DFT results

Within DFT (PBEsol), CrSe (chromium monoselenide) [I-4m2] is found to have a unit cell volume (4 atoms) of 79.80 Å³.

AsGaInP [I-4m2] was studied in MACE-MPA-0 (machine-learned potential), where its volume of the conventional unit cell (32 atoms) equals 805.9 Å³.

Within DFT (r2SCAN), Cs2PbS4Th [P2/m] is found to have a cell volume V (8 atoms) of 258.6 Å³.

NbPBr [P3m1] was studied in DFT (LDA), where its unit cell volume (Z = 1) equals 58.24 Å³.